Simulation summary

When BaTaO3 (space group Pm-3m, #221) is calculated with PET-OMat-S (machine-learned potential), the volume of the unit cell (5 atoms) is 70.29 Å³. When Be2Zn3S3Se2 (space group R3m, #160) is calculated with PET-OMat-S (machine-learned potential), the volume of the unit cell (hexagonal axes, 30 atoms) is 573.6 Å³.